1. orthorhombic KPaVO₄ (space group Imma): r²SCAN+U separation of the two highest valence bands in the VBM spin channel 0.03 eV
2. tetragonal ZrTaCo₂Ir₂Zn₂ (space group P4̄m2): r2SCAN interband imaginary permittivity ε″ at 0.5 eV 26, interband imaginary permittivity ε″ at 0.75 eV 36, interband imaginary permittivity ε″ at 1 eV 28, interband imaginary permittivity ε″ at 1.25 eV 17, interband imaginary permittivity ε″ at 1.5 eV 17, interband imaginary permittivity ε″ at 2 eV 18
3. orthorhombic CaCoIn₄ (space group Pmma): r2SCAN modulus of the cobalt nuclear quadrupole coupling e²Qq/h 5.68 MHz, highest zero-field quadrupole resonance frequency of the Co nuclei 1.11 MHz
4. rhombohedral Sc₇CBr₁₂ (space group R3): r²SCAN+rVV10 bulk modulus B_0 33 GPa
5. cubic MgLu₃O (space group Pm3̄m), under biaxial strain of +2% in the (111) plane: HSE06 V/N 22 Å³/atom
6. CsInTe2 (space group C2/c): r²SCAN+rVV10 average Bader volume of Cs 41.7 Å³, average Bader volume of In 24.0 Å³, average Bader volume of Te 52.6 Å³
7. rhombohedral Zr₂Ti₃Ir (space group R3̄m): r2SCAN g(E_F) 1.07 per eV per atom
8. orthorhombic BaSrTa₂O₇ (space group Immm), electron transport: r²SCAN + spin-orbit coupling thermopower at 900 K for a doping level of 1e+18 cm⁻³ -616 μV K⁻¹, thermopower at 900 K for a doping level of 1e+19 cm⁻³ -418 μV K⁻¹, thermopower at 900 K for a doping level of 1e+20 cm⁻³ -225 μV K⁻¹, thermopower at 900 K for a doping level of 1e+21 cm⁻³ -62 μV K⁻¹
9. Sr2Ni3PdAs4 (space group P-4m2): r2SCAN (remark: metallic, and in good metals electrons carry most of the heat) ratio of bulk modulus to shear modulus 2.29, longitudinal sound velocity v_L 4.72 km/s, transverse acoustic velocity 2.48 km/s, average acoustic velocity 2.77 km/s, θ_D 316 K, glass limit of κ_lat 0.79 W m⁻¹ K⁻¹
10. orthorhombic Y₅ZnBi₂ (space group Pnma): r²SCAN+rVV10 V/N 28 Å³/atom
11. monoclinic Au₂(Se₂O₅)(SeO₃)₂ (space group C2/c), Cu interstitial, chemical potentials set by the host's decomposition products: r²SCAN with HSE06 band edges (remark: further charges may be stable) defect formation energy at the valence band maximum (q = 0) 2.14 eV
12. rhombohedral ordered Si₁.₅Sn₀.₅O₃ (space group R3̄m): PBEsol density ρ 4.325 g/cm³, average distance from each atom to its closest neighbor 1.864 Å, cell parameter a 5.214 Å, cell parameter along the c axis 14.63 Å, ⟨d_NN⟩ (Si site, 6-fold coordination) 2.137 Å
13. orthorhombic Au₇Cu (space group Fmmm): HSE12s electronic density of states near the Fermi level (within about 0.2 eV) 0.231 states/eV per atom
14. tetragonal Ti₂MoCo (space group P4/mmm): r2SCAN bare plasma frequency ω_pl 4.34 eV, square root of the mean-square Fermi velocity 3.67 ×10⁵ m/s, resistivity–mean free path product (ρλ) 10.4 ×10⁻¹⁶ Ω m², plasma frequency along the direction where it is lowest 2.71 eV, maximum plasma frequency 4.95 eV, product of resistivity and electron mean free path along the most favourable axis 7.83 ×10⁻¹⁶ Ω m²
15. tetragonal ordered Sr₁.₅Ca₀.₅Zn (space group P4/mmm): r2SCAN C11 43.3 GPa, C12 9.3 GPa, C13 12.3 GPa, C33 35.2 GPa, C44 15.3 GPa, C66 14.1 GPa
16. monoclinic BeSiAsP (space group Cc): r2SCAN bulk modulus B_0 92 GPa
17. cubic yttrium hexaboride (space group Pm3̄m): LDA (remark: without LO-TO splitting) highest-frequency Γ mode without LO–TO splitting 1391 cm-1
18. a-HfO₂ covered by crystalline HfTiC₂: r²SCAN with HSE06 band edges (remark: a learned potential made the glass; doubtful) Schottky barrier Φ_p 3.192 eV
19. dolomite CaMg(CO3)2 (space group R-3): r2SCAN net magnetic moment μ 0.0 Bohr magnetons per atom
20. monoclinic Sn₆As₂Te₃Se (space group C2/m): r²SCAN+rVV10 unscreened Drude plasma energy 4.19 eV, minimum Drude plasma frequency over polarization directions 3.92 eV, lowest plasmon frequency 15.37 eV, −Re(ε)/Im(ε) at a wavelength of 633 nm 0.44, solar absorptivity of the opaque material 32 %, fraction of daylight transmitted by a 10-nm-thick film 11 %
21. rhombohedral Ag₂SnWO₆ (space group R3): CHGNet 0.3.0+D3(BJ) (machine-learned potential) (remark: without LO-TO splitting) highest-frequency Γ mode without LO–TO splitting 658 cm-1
22. Hf2GaBi3 (space group P-4m2): r2SCAN bulk modulus B_0 86 GPa
23. triclinic SiAsS (space group P1̄): r²SCAN + spin-orbit coupling undoped conductivity σ divided by scattering time τ at 900 K 0.00085 ×10¹⁸ per Ω m s
24. orthorhombic calcium chromate(VI) (space group Imma): PBEsol strong-absorption onset (α = 10 μm⁻¹) 2.788 eV, reflectance R at λ = 589 nm 18.82 %, refractive index n (λ = 589 nm) 2.533, k at 589 nm 0.000, refractive index n (λ = 193 nm) 2.403, k at 193 nm 1.292
25. hexagonal Ba₃MnAsF₅ (space group P6₃mc): r²SCAN+U density ρ 4.89 g/cm³, ΔE vs. competing phases 69 meV atom⁻¹
26. monoclinic BaHg₂Br₆ (space group C2/c): r²SCAN+rVV10 average Bader volume of Ba 27.7 Å³, average Bader volume of Hg 25.1 Å³, average Bader volume of Br 36.9 Å³
27. monoclinic DMACuCl3 (space group C2/c): r²SCAN+rVV10 density ρ 2.07 g/cm³
28. tetragonal terbium oxysulfide (space group I4/mmm): PBEsol net magnetic moment μ 2.4 Bohr magnetons per atom
29. tetragonal NaAcOSe (space group P4/nmm): r²SCAN shifted to the HSE06 gap photon energy at which the direct absorption coefficient reaches 1 μm⁻¹ 3.48 eV, calculated absorption onset relative to the band gap 0.03 eV, photon energy at which the direct absorption coefficient reaches 10 μm⁻¹ 4.04 eV, α_dir(589 nm) 0.00 per μm, η_max of an ideal 0.5 μm thick solar cell (direct transitions only) 1.3 %
30. orthorhombic Ag₅PS₄Cl₂ (space group Amm2): r2SCAN (remark: signs depend on the cell's orientation) bare electronic contribution to r33 0.10 pm/V, bare electronic contribution to r51 -0.64 pm/V, bare electronic contribution to r42 0.97 pm/V, bare electronic contribution to r23 0.88 pm/V, bare electronic contribution to r13 -0.63 pm/V
31. Ce2Ni7-type La₂Ni₇: r2SCAN mean net atomic charge of La from Bader analysis 1.29 e, mean net atomic charge of Ni from Bader analysis -0.37 e
32. trigonal MnPtI₆ (space group P3̄1m): r²SCAN+U+rVV10 hole effective mass m_h* in the (001) plane 1.7 mₑ, m_h* along c 3.4 mₑ